r2SCAN meta-GGA run on Hf₃NbC₄ (space group No. 65), (201) surface plane finished: specific surface energy = 1.71 J/m²